Computed values

At the PBEsol level, SnGe (F-43m) shows a constant-pressure heat capacity (Cp) at 300 K of 47.64 J/(mol K) and an entropy at 298.15 K of 77.12 J/(mol K).